{"compound": "Li₄SeO₅(001) surface", "space_group": "C2/c, monoclinic", "system": "7.8 Å thick", "method": "DFT (LDA)", "surface ionization potential [eV]": 5.62}
{"compound": "MnCu2Al3", "space_group": "P4/mmm", "method": "DFT (r2SCAN)", "shear modulus [GPa]": 63.6, "E [GPa]": 164, "Poisson's ratio σ": 0.29, "density ρ [g cm⁻³]": 5.53, "K [GPa]": 127, "universal anisotropy": 3.4}
{"compound": "BaIn₄Bi₂", "space_group": "P4₂/mnm, tetragonal", "method": "r2SCAN+rVV10", "elastic constant C11 [GPa]": 44.6, "elastic constant C12 [GPa]": 32.5, "elastic constant C13 [GPa]": 33.2, "elastic constant C33 [GPa]": 53.5, "elastic constant C44 [GPa]": -0.4, "elastic constant C66 [GPa]": 14.9}
{"compound": "InSbS4", "space_group": "P2/m", "system": "(001) surface, ending in 2 S over InSb, from the bulk band edges", "method": "hybrid DFT (HSE06)", "surface ionization potential [eV]": 6.93}
{"compound": "K₂EuF₆", "space_group": "Immm, orthorhombic", "method": "DFT (r2SCAN)", "E above hull [meV atom⁻¹]": 0.0, "E_coh per atom [eV per atom]": 4.17, "density ρ [g cm⁻³]": 3.83}
{"compound": "YCo₉Si₂", "space_group": "I4₁/amd, tetragonal", "method": "DFT (r2SCAN)", "avg. Bader charge (Y) [e]": 1.77, "avg. Bader charge (Co) [e]": -0.23, "avg. Bader charge (Si) [e]": 0.15}
{"compound": "SrSb2", "space_group": "Pnma", "method": "r2SCAN+rVV10", "avg. Bader charge (Sr) [e]": 1.38, "avg. Bader charge (Sb) [e]": -0.69}
{"compound": "Y₃TiCo₈", "space_group": "R3m, rhombohedral", "system": "P = 2.5 GPa", "method": "DFT (r2SCAN)", "remark": "doubtful", "volume change [%]": -1.932}
{"compound": "ordered Ga₀.₅Al₀.₅N", "space_group": "P3m1, trigonal", "system": "P = 6 GPa", "method": "DFT (PBEsol)", "volume change [%]": -2.845}
{"compound": "La2CuZn3", "space_group": "Pmm2", "method": "DFT (r2SCAN)", "remark": "metallic, and in good metals electrons carry most of the heat", "K/μ": 3.44, "compressional wave velocity [km/s]": 3.49, "shear wave velocity [km/s]": 1.60, "average sound velocity [km/s]": 1.80, "ΘD [K]": 191, "lower limit of lattice thermal conductivity [W m-1 K-1]": 0.47}
{"compound": "La6FeTe2", "space_group": "P-62m", "method": "r2SCAN+rVV10", "number of 5s electrons per tellurium atom in filled states": 1.6, "centroid of the occupied Te 5s PDOS (EF = 0) [eV]": -12.05, "number of 5p electrons per tellurium atom in filled states": 4.3, "centroid of the occupied Te 5p PDOS (EF = 0) [eV]": -3.94}
{"compound": "Na2SrThBr8", "space_group": "P2/m", "method": "r2SCAN+rVV10", "hole effective mass at 8° from [101] [m0]": 3.6, "hole effective mass at 6° from [101̄] [m0]": 16}
{"compound": "GaAs", "system": "As-on-Ga antisite defect paired with a Be dopant on a Ga site", "method": "DFT (r2SCAN)", "binding energy of the complex (positive = bound) for (As_Ga–Be_Ga)⁺ formed from As_Ga²⁺ + Be_Ga⁻ [eV]": 0.55, "binding energy of the complex (positive = bound) for (As_Ga–Be_Ga)⁰ formed from As_Ga⁺ + Be_Ga⁻ [eV]": 0.31, "binding energy of the complex (positive = bound) for (As_Ga–Be_Ga)⁻ formed from As_Ga⁰ + Be_Ga⁻ [eV]": 0.07}
{"compound": "Co₂RuAl(111) surface", "space_group": "Fm3̄m, cubic", "method": "DFT (r2SCAN)", "surface energy σ [J/m2]": 2.62}
{"compound": "CsKGeCl₆", "space_group": "F4̄3m, cubic", "method": "r2SCAN+D3(BJ)-ATM", "ε(0)": 7.1}
{"compound": "ScNbRuRh", "space_group": "F-43m", "method": "DFT (r2SCAN)", "ε2 at 3 eV excluding the intraband (Drude) term": 20, "ε2 at 5 eV excluding the intraband (Drude) term": 14}
{"compound": "TiTa₈W₂", "space_group": "C2/m, monoclinic", "method": "DFT (r2SCAN)", "number of 3d electrons per titanium atom in filled states": 2.8, "centroid of the occupied Ti 3d PDOS (EF = 0) [eV]": -1.28, "number of 5d electrons per tantalum atom in filled states": 4.0, "centroid of the occupied Ta 5d PDOS (EF = 0) [eV]": -1.85, "number of 5d electrons per tungsten atom in filled states": 5.1, "centroid of the occupied W 5d PDOS (EF = 0) [eV]": -2.02}
{"compound": "Sr₄InP", "space_group": "P4/mmm, tetragonal", "method": "DFT (r2SCAN)", "number of 5s electrons per indium atom in filled states": 1.6, "centroid of the occupied In 5s PDOS (EF = 0) [eV]": -5.08, "number of 5p electrons per indium atom in filled states": 3.9, "centroid of the occupied In 5p PDOS (EF = 0) [eV]": -0.70, "number of 3p electrons per phosphorus atom in filled states": 4.9, "centroid of the occupied P 3p PDOS (EF = 0) [eV]": -2.44}
{"compound": "C7H11ClN2OS", "space_group": "C2", "method": "r2SCAN+rVV10", "splitting of the top two valence bands [eV]": 0.00}
{"compound": "KSr₂NSe", "space_group": "P4/mmm, tetragonal", "method": "DFT (r2SCAN)", "density ρ [g cm⁻³]": 3.763, "mean nearest-neighbour distance [Å]": 2.770, "lattice parameter a [Å]": 5.090, "c-axis lattice parameter [Å]": 5.235, "avg. NN distance at the K site (2 neighbors) [Å]": 2.617}
{"compound": "Cu₂ZnGeTe₃S", "space_group": "Cm, monoclinic", "system": "H interstitial defect, under the most favorable growth conditions for the defect", "method": "r2SCAN+rVV10 with HSE06 band edges", "formation energy with the Fermi level at midgap [eV]": 1.69}
{"compound": "KRbHgTe", "space_group": "F-43m", "method": "B3LYP", "calculated band gap [eV]": 2.80}
{"compound": "ZrAlC2", "space_group": "P4/mmm", "method": "DFT (PBEsol)", "elastic stiffness constant C13 [GPa]": 116.1, "elastic stiffness constant C33 [GPa]": 324.5, "elastic stiffness constant C44 [GPa]": 88.19, "unscreened plasma energy averaged over polarisation directions [eV]": 5.695, "free-carrier plasma energy in the ab plane [eV]": 4.476, "intraband plasma frequency ωp (E ∥ c) [eV]": 7.566}
{"compound": "Tl₃Ga₅C₆", "space_group": "Pm, monoclinic", "method": "hybrid DFT (HSE06)", "calculated band gap [eV]": 0.00}
{"compound": "CsLi₂As", "space_group": "Pmmn, orthorhombic", "method": "r2SCAN+rVV10", "number of 5p electrons per cesium atom in filled states": 5.9, "barycentre of the filled part of the Cs 5p band referenced to the valence band edge Ev [eV]": -9.80, "number of 4s electrons per arsenic atom in filled states": 1.7, "barycentre of the filled part of the As 4s band referenced to the valence band edge Ev [eV]": -9.17, "number of 4p electrons per arsenic atom in filled states": 4.9, "barycentre of the filled part of the As 4p band referenced to the valence band edge Ev [eV]": -1.13}
{"compound": "Ca3USc2P6", "space_group": "C2/m", "method": "DFT (r2SCAN)", "E above hull [meV atom⁻¹]": 32, "E_coh per atom [eV per atom]": 4.77, "density ρ [g cm⁻³]": 3.99, "formation energy E_f calculated with spin–orbit coupling (SOC) [eV per atom]": -1.446}
{"compound": "ordered AlSb₀.₂₅As₀.₇₅", "space_group": "P4̄3m, cubic", "system": "Sb-on-Al antisite defect", "method": "r2SCAN+rVV10 with HSE06 band edges", "ε(+/2+) − Ev [eV]": 0.62, "Ec − ε(+/2+) [eV]": 0.74, "ε(0/+) − Ev [eV]": 1.00, "Ec − ε(0/+) [eV]": 0.35}
{"compound": "Bi4Te3Se3", "space_group": "R3m", "method": "r2SCAN+rVV10", "avg. Bader charge (Bi) [e]": 0.94, "avg. Bader charge (Te) [e]": -0.43, "avg. Bader charge (Se) [e]": -0.82}
{"compound": "VSe₃", "space_group": "P2₁/m, monoclinic", "method": "r2SCAN+rVV10", "avg. Bader charge (V) [e]": 1.39, "avg. Bader charge (Se) [e]": -0.46}
{"compound": "Ba₃In₂As₂P₂", "space_group": "C2, monoclinic", "method": "HLE17", "directionally averaged hole effective mass (harmonic mean) [m0]": 0.495}
{"compound": "Ti₈CdB₁₄Sb", "space_group": "P3m1, trigonal", "method": "DFT (r2SCAN)", "volume [Å3/atom]": 10.0}
{"compound": "Na2InNpSe4", "space_group": "P2/m", "method": "r2SCAN+rVV10", "nearest-neighbour In–Se distance [Å]": 2.80, "nearest-neighbour Np–Se distance [Å]": 2.90, "nearest-neighbour Na–Se distance [Å]": 2.96}